Computed values

When MnCoCuGe2 (Pmma) is calculated with PBEsol, the incompressibility is 158 GPa.
When the Si_Zr–Mg_Zr pair in baddeleyite (ZrO2) is calculated with HSE06 (remark: the host may rearrange around Mg_Zr–Si_Zr(+1); a lower state of Mg_Zr–Si_Zr(+1) may be missing; the host may rearrange around Mg_Zr–Si_Zr(0)), the (0/+) charge transition level above the VBM is 0.76 eV and the (0/+) charge transition level below the CBM is 4.44 eV.
We ran HSE06 on FeOF (Pmc21) and found that its calculated direct band gap is 3.87 eV.
We ran G0W0@r2SCAN on NiO (Fm-3m) (start: r²SCAN) and found that its E_g (G0W0/r2SCAN) is 3.66 eV, its G0W0/r2SCAN lowest spin-allowed direct bandgap is 4.00 eV, its exchange splitting of the conduction band minimum from G0W0 on top of r2SCAN is 0.00 eV and its spin splitting ΔE_VBM (G₀W₀/r²SCAN) is 0.00 eV. As measured, NiO (Fm-3m) has a band gap of 4.0 eV (NaCl type, approximate experimental value).
We ran PBE0 on the Sn_Hf–In_Hf pair in m-HfO2 and found that its (-/0) charge transition level above the VBM is 0.94 eV and its (3-/-) charge transition level above the VBM is 5.07 eV.
When Y5IrAu2 (Pbam) is calculated with r²SCAN, the product of resistivity and electron mean free path along the least favourable axis is 33.3 ×10⁻¹⁶ Ω m².
We ran r2SCAN+rVV10 and r2SCAN on BiAuS2 (R-3m) and found that its strongest infrared line wavenumber is 176 1/cm, its maximum IR mode intensity is 966 km/mol, its IR intensity summed over all modes is 1329 km/mol and its wavenumber of the highest-lying longitudinal polar phonon is 383 1/cm.
We ran HSE06 + spin-orbit coupling on MgHg2Te3 (Cmc21) and found that its intrinsic carrier concentration n_i at T = 600 K is 2.9e+15 per cm³ and its intrinsic carrier concentration n_i at T = 900 K is 8.8e+16 per cm³.
When Ni2Cr2Ge2O9 (P-3c1) (temperature: 300) is calculated with Boltzmann equation in r2SCAN+U, the mean relative phonon linewidth at 300 K (BTE, r2SCAN+U) is 0.99 % and the coherence fraction κ_C/κ_L at 300 K (r2SCAN+U, BTE) is 3.62 %.
When EuCo4Sb3 (P4/mmm) is calculated with MS-PBEl, the net magnetization is 1.45 μB/atom.
When PtAgBi6 (R-3) is calculated with r2SCAN+rVV10 (remark: metallic, and in good metals electrons carry most of the heat), the Pugh ratio (K/G) is 4.29, the longitudinal acoustic velocity is 2.34 km/s, the transverse wave speed c_T is 0.99 km/s, the Debye velocity is 1.12 km/s, the Debye temperature θ_D is 109 K and the minimum lattice contribution to the thermal conductivity is 0.26 W/m·K.
When ThRuSi3 (I4mm) is calculated with the RPA on the volume (on r2SCAN's orbitals), the V_0 (RPA) is 17.66 Å³/atom.